Cu<sub>3</sub>Co<sub>4</sub>Ru in Cm, monoclinic
functional: HSEsol
magnetic moment per atom: 1.11 μB/atom

Sc<sub>2</sub>N in R-3m, rhombohedral
functional: r2SCAN meta-GGA
magnetic moment per atom: 0.00 μB/atom

Ti<sub>2</sub>FeIr<sub>2</sub>CoAl<sub>2</sub> in P-4m2, tetragonal
functional: r2SCAN meta-GGA
magnetic moment per atom: 0.12 μB/atom

ordered Sr<sub>0.5</sub>Ca<sub>0.5</sub>Te<sub>0.5</sub>Se<sub>0.5</sub> in Pnma, orthorhombic
functional: r²SCAN+rVV10
magnetic moment per atom: 0.00 μB/atom

Sc<sub>5</sub>In<sub>2</sub>O<sub>2</sub> in Imma, orthorhombic
functional: r2SCAN meta-GGA
remark: the magnetic order is undecided
magnetic moment per atom: 0.06 μB/atom

RhNi3Ag2 in Amm2
functional: BEEF-vdW
magnetic moment per atom: 0.40 μB/atom

Cs<sub>2</sub>LiRuBr<sub>6</sub> in P-3m1, trigonal
functional: r²SCAN+rVV10
magnetic moment per atom: 0.00 μB/atom

NaPuH2F6 in P21/c
functional: r²SCAN+U
magnetic moment per atom: 0.00 μB/atom

MgAuF<sub>6</sub> in R-3, rhombohedral
functional: r2SCAN meta-GGA
magnetic moment per atom: 0.12 μB/atom

InMnVF<sub>6</sub> in P312, trigonal, uniaxial strain ε = -2.4% along [11-20]
functional: GGA-PBEsol
magnetic moment per atom: 0.78 μB/atom

Ti<sub>6</sub>ZnIn<sub>3</sub> in P2<sub>1</sub>/m, monoclinic
functional: r2SCAN meta-GGA
magnetic moment per atom: 0.00 μB/atom

BaSc<sub>6</sub>Zr<sub>3</sub>C<sub>6</sub> in C2/m, monoclinic
functional: r2SCAN meta-GGA
remark: the magnetic order is undecided
magnetic moment per atom: 0.10 μB/atom